r2SCAN+rVV10 predicts that Cu5(NH3)4(CN)6 (space group P21/c) has an average Bader charge of Cu of 0.80 e, an average Bader charge of C of 0.75 e, an average Bader charge of N of -1.36 e and an average Bader charge of H of 0.43 e.

r2SCAN+rVV10 predicts that La2MgSb2 (space group P4/mbm) has an average Bader charge of La of 1.39 e, an average Bader charge of Mg of 0.87 e and an average Bader charge of Sb of -1.83 e.

r2SCAN gives AgEu2Si3 (space group Fddd) an average Bader charge of Eu of 1.34 e, an average Bader charge of Ag of -0.71 e and an average Bader charge of Si of -0.66 e.

r2SCAN gives AlCa2FO9Si2Ti (space group P1) an average Bader charge of Ca of 1.64 e, an average Bader charge of Al of 2.61 e, an average Bader charge of Ti of 2.38 e, an average Bader charge of Si of 3.31 e, an average Bader charge of O of -1.56 e and an average Bader charge of F of -0.86 e.

r2SCAN gives Ga3PtRu2Sc3 (space group P-62m) an average Bader charge of Sc of 1.56 e, an average Bader charge of Ru of -1.58 e, an average Bader charge of Pt of -1.58 e and an average Bader charge of Ga of 0.02 e.

r2SCAN predicts that HfRhTi (space group I4mm) has an average Bader charge of Hf of 0.60 e, an average Bader charge of Ti of 1.00 e and an average Bader charge of Rh of -1.60 e.

r2SCAN predicts that Au3LaPt2 (space group Imm2) has an average Bader charge of La of 1.75 e, an average Bader charge of Pt of -0.46 e and an average Bader charge of Au of -0.28 e.

r2SCAN+rVV10 predicts that Sb4SeY5 (space group I4/mmm) has an average Bader charge of Y of 1.74 e, an average Bader charge of Sb of -1.78 e and an average Bader charge of Se of -1.55 e.